First-principles data

We ran r2SCAN+rVV10 on InSb4Te7 [P-3m1] and found that its unit cell volume is 386.2 Å³, its number of atoms in the cell is 12 and its volume per atom is 32.18 Å³.
We ran r2SCAN on Na4LiI5 [Immm] and found that its cell volume is 649.4 Å³ and its number of atoms in the cell is 20.
We ran HSE06 on MgPd2Cu [P4/mmm] and found that its cell volume V is 57.97 Å³ and its number of formula units Z is 1.
When ScGa4N5 [I-4m2] is calculated with r2SCAN, the cell volume is 240.6 Å³, the number of formula units Z is 2 and the volume per atom is 12.03 Å³.
We ran r2SCAN on Ti2Ni2In [P4/mbm] and found that its conventional cell volume is 147.6 Å³ and its number of atoms in the cell is 10.
When zinc blende GeSi is calculated with r2SCAN, the unit-cell volume is 170.6 Å³ and the number of formula units Z is 4.
We ran optB86b-vdW on (SeClF5)(SeF6)11 [P1] and found that its cell volume is 1196 Å³ and its number of atoms in the cell is 84.
We ran PBE on AlB2P2As [P3m1] and found that its unit cell volume (Z = 1) is 92.33 Å³ and its volume per atom is 15.39 Å³.
When Cu2SiTeS2 [Cc] is calculated with HSE06, the cell volume is 486.1 Å³ and the number of formula units Z is 4.
We ran SevenNet-0 (machine-learned potential) on α2-Ti3Al and found that its volume of the unit cell (8 atoms) is 132.9 Å³.
When CuAl [Pmma] is calculated with SOGGA, the volume of the unit cell is 51.60 Å³ and the number of atoms in the cell is 4.
We ran HISS on YNi4Cu [F-43m] and found that its volume of the unit cell is 314.9 Å³, its number of atoms in the cell is 24 and its volume per atom is 13.12 Å³.